Calculated properties

r2SCAN+rVV10+SOC predicts that Pd₆BiTe₂ [I4mm] has a unit cell volume (Z = 2) of 347.7 Å³. SevenNet-l3i5 (machine-learned potential) predicts that C15 LaIr₂ has a volume of the conventional unit cell (Z = 8) of 464.2 Å³ and a volume per atom of 19.34 Å³. PBEsol predicts that ZrRhBi [F-43m] has a cell volume (Z = 4) of 257.4 Å³. PBEsol gives Ga₅P₄As [Imm2] a unit cell volume of 411.8 Å³ and a number of atoms in the cell of 20. EAM (force field) gives MgPdAu₆ [Fmmm] a volume of the unit cell of 544.2 Å³ and a number of atoms in the cell of 32. r2SCANh predicts that B₄NP₂As [Pm] has a unit cell volume (Z = 1) of 84.39 Å³. rigid-ion Morse (force field) gives GeO2 [I4/m] a cell volume (24 atoms) of 278.1 Å³. r²SCAN predicts that Pt7I8Br6 [Cmce] has a unit cell volume (Z = 4) of 2877 Å³. r²SCAN gives Ti₂NF₂ MXene a unit cell volume of 56.25 Å³, a number of formula units Z of 1 and a volume per atom of 11.25 Å³. r2SCAN+U gives NaHf₂VF₁₁ [C2/m] a unit cell volume of 430.5 Å³ and a number of atoms in the cell of 30. PET-OMat-S (machine-learned potential) predicts that Hf₃Nb₃Pt₂ [Pmm2] has a cell volume (Z = 1) of 148.8 Å³. r²SCAN gives MgSnS₂ [P4/nmm] a unit-cell volume (16 atoms) of 355.9 Å³. HSE06+D3 gives InTe [I4/mcm] a cell volume (16 atoms) of 476.6 Å³ and a volume per atom of 29.79 Å³. revPBE gives PdCuIn₄ [I422] a conventional cell volume (12 atoms) of 259.6 Å³. PBEsol gives BaSrZr₂O₆ [Pmm2] a unit-cell volume of 144.0 Å³, a number of atoms in the cell of 10 and a volume per atom of 14.40 Å³. r²SCAN gives TiAl [Pmma] a volume of the unit cell (Z = 6) of 193.3 Å³.